When the (C_As–O_As) defect complex in zinc-blende aluminum arsenide [F4̄3m, #216] is calculated with r²SCAN, the (0/2-) defect level above the top of the valence band is 1.61 eV.